InLa3Mg2 [P4/mmm] by GGA-PBEsol -> volume of the conventional unit cell 178.5 Å³, number of formula units Z 1
TcCs2I4Cl2 [I4/mmm] by r²SCAN+rVV10 -> volume of the conventional unit cell 682.0 Å³, number of formula units Z 2
Y2OSeF2 [R-3m] by r²SCAN -> volume of the conventional unit cell (hexagonal axes, Z = 6) 561.4 Å³
Mo2V [I4/mmm] by GGA-PBEsol -> volume of the conventional unit cell (6 atoms) 86.97 Å³